PBEsol+DMFT run on V2CrN (space group P63/mmc) finished: electronic heat capacity coefficient = 18.664 mJ/(mol K²)
PBEsol+DMFT run on GaFe3N (space group No. 221) finished: electronic heat capacity coefficient = 57.55 mJ/(mol K²)
PBEsol+DMFT run on Ti2CoTe4 (space group No. 12) finished: electronic heat capacity coefficient = 21.756 mJ/(mol K²)
PBEsol+DMFT run on Mo2TaN3 (space group No. 155) finished: electronic heat capacity coefficient = 8.682 mJ/(mol K²)